monolayer CH stacked on monolayer HfSe₂
functional: r²SCAN+rVV10 with HSE06 band edges
remark: unreliable, as it has next to no gap; this method failed a lab check: barrier for holes
valence band step from CH to HfSe₂: -0.366 eV

monolayer MoSSe stacked on monolayer MoSe₂
functional: r²SCAN+rVV10 with HSE06 band edges
remark: this method failed a lab check: barrier for holes
valence band step from MoSSe to MoSe₂: -0.0313 eV

monolayer ZrNCl stacked on monolayer MoSi₂N₄
functional: r²SCAN+rVV10 with HSE06 band edges
remark: this method failed a lab check: barrier for holes
valence band step from ZrNCl to MoSi₂N₄: 1.463 eV

SiH on SnSe2
functional: r²SCAN+rVV10 with HSE06 band edges
remark: unreliable, as it has next to no gap; this method failed a lab check: barrier for holes
valence band step from SiH to SnSe₂: -0.887 eV

monolayer WTeSe stacked on monolayer MoTe₂
functional: r²SCAN+rVV10 with HSE06 band edges
remark: this method failed a lab check: barrier for holes
valence band step from WTeSe to MoTe₂: 0.279 eV

monolayer ZrS₃ stacked on monolayer WS₂
functional: r²SCAN+rVV10 with HSE06 band edges
remark: this method failed a lab check: barrier for holes
valence band step from ZrS₃ to WS₂: 0.734 eV

ZrNCl on GaS
functional: r²SCAN+rVV10 with HSE06 band edges
remark: this method failed a lab check: barrier for holes
valence band step from ZrNCl to GaS: 0.605 eV

monolayer MoSeS stacked on monolayer In2Se3-tet
functional: r²SCAN+rVV10 with HSE06 band edges
remark: this method failed a lab check: barrier for holes
valence band step from MoSeS to In₂Se₃-tet: 0.796 eV

HfNBr on In2Se3-tet
functional: r²SCAN+rVV10 with HSE06 band edges
remark: this method failed a lab check: barrier for holes
valence band step from HfNBr to In₂Se₃-tet: 1.51 eV

BiOI on In2Se3-oct
functional: r²SCAN+rVV10 with HSE06 band edges
remark: this method failed a lab check: barrier for holes
valence band step from BiOI to In₂Se₃-oct: -0.089 eV

monolayer WSTe stacked on monolayer MoSe₂
functional: r²SCAN+rVV10 with HSE06 band edges
remark: this method failed a lab check: barrier for holes
valence band step from WSTe to MoSe₂: -0.921 eV

monolayer PtTe₂ stacked on monolayer HfSSe
functional: r²SCAN+rVV10 with HSE06 band edges
remark: unreliable, as it has next to no gap; this method failed a lab check: barrier for holes
valence band step from PtTe₂ to HfSSe: -1.396 eV

monolayer WSe₂ stacked on monolayer W₀.₅Mo₀.₅Te₂
functional: r²SCAN+rVV10 with HSE06 band edges
remark: this method failed a lab check: barrier for holes
valence band step from WSe2 to W0.5Mo0.5Te2: 0.283 eV

WSe2 on MoSSe
functional: r²SCAN+rVV10 with HSE06 band edges
remark: this method failed a lab check: barrier for holes
valence band step from WSe₂ to MoSSe: -0.340 eV

monolayer PtTeS stacked on monolayer HfNBr
functional: r²SCAN+rVV10 with HSE06 band edges
remark: this method failed a lab check: barrier for holes
valence band step from PtTeS to HfNBr: -0.512 eV